DFT results

Task: estimate the r²SCAN and r²SCAN+rVV10 result for KSmTe2 (R-3m, rhombohedral).
Answer: ω_LO,max 170 cm-1

Q: What does GGA-PBEsol give for Nb2O8Pd3 (P-1, triclinic) (keeping the Cu3Nb2O8 lattice)?
A: The lowest zone-center optical phonon frequency (negative if imaginary) is 97.99 cm-1.

Task: estimate the r2SCAN meta-GGA result for Ti3Nb2Si4 (P21/c).
Answer: mean Bader basin volume V_Bader of Ti 10.1 Å³, mean Bader basin volume V_Bader of Nb 15.6 Å³ and mean Bader basin volume V_Bader of Si 18.6 Å³

Task: estimate the r²SCAN+rVV10 result for an AlN(10-10) [P63mc]/NiCl2(0001) [R-3m] stack.
Answer: work of separation 0.351 J m⁻², closest atomic contact across the interface 3.35 Å and interface dipole Δ 0.0936 eV

Task: estimate the r²SCAN+rVV10 result for amorphous Si0.1Al0.07Te0.83O1.97 (remark: a learned potential made the glass).
Answer: density d 5.20 g/cc

Q: What does r2SCAN meta-GGA give for a crystalline MoAlN2 gate electrode on a-HfSiO4, interfacial oxygen 4.5 nm⁻² (remark: a learned potential made the glass; this method failed its lab check)?
A: The effective workfunction Φ_eff is 5.169 eV.

Task: estimate the r2SCAN meta-GGA result for O4RhV (Cmcm, orthorhombic).
Answer: c_v at 298 K 0.485 J/g·K

Q: What does MACE-MPA-0 (machine-learned potential) give for GaHf2O (R3m, rhombohedral) (remark: doubtful: it relaxed to a cell whose proportions differ from the given one's by over 8%)?
A: The isotropic shear modulus μ (Hill approximation) is 51.80 GPa, the isotropic Young's modulus in the Voigt–Reuss–Hill (VRH) scheme is 137.9 GPa, the C11 is 177.6 GPa, the C12 is 101.4 GPa, the C13 is 116.5 GPa and the C33 is 209.1 GPa.

Task: estimate the r²SCAN+rVV10 result for CaO8Re2 (P-3m1, trigonal).
Answer: net magnetization 0.00 μ_B/atom

Task: estimate the r2SCAN meta-GGA result for NiSnZr (P63mc, hexagonal).
Answer: formation energy from the elements -0.64 eV per atom

Task: estimate the r²SCAN+rVV10 result for AgI3Li2 (Cc, monoclinic).
Answer: electron DOS mass m_de 0.34 m₀, N_c at 300 K 4.9e+18 cm⁻³, energy difference between the first and second conduction bands 0.97 eV, effective mass of holes 1.6 m₀, hole density-of-states effective mass 2.9 m₀ and effective valence band density of states (300 K) 1.3e+20 cm⁻³

Task: estimate the r2SCAN meta-GGA result for MgSn4 (P21/c, monoclinic).
Answer: shortest Sn–Sn distance 2.90 Å and nearest-neighbour Mg–Sn distance 2.93 Å